Task: estimate the PBEsol+SOC result for rutile VO2.
Answer: net magnetic moment 1.00 μB per formula unit

Task: estimate the r²SCAN result for EuCO3 [R-3c].
Answer: net magnetic moment 7.0 μB per formula unit

Q: What does r²SCANh give for Nowotny–Juza LiZnN?
A: The net magnetic moment is 0.00 μB per formula unit.

Q: What does r²SCAN+rVV10 give for LiBH3 [C2/m]?
A: The net magnetic moment is 0.00 μB per formula unit.